Computed values

crystal	space group	method	result
WTaB3	Cmcm	PBE	density 13.56 g/cm^3; decomposition energy (negative if stable) 0 meV per atom; cohesive energy 7.61 eV atom⁻¹; DOS at E_F 0.29 per eV per atom
PtIr2Mg5	P4/nmm	r2SCAN	density 8.90 g/cm^3; cohesive energy 4.04 eV atom⁻¹; DOS at E_F 0.263 per eV per atom
CuYCs2Br6	Cm	r2SCAN	density 4.30 g/cm^3; cohesive energy 3.52 eV atom⁻¹
Na3NO4	R3c	PBEsol	density 2.70 g/cm^3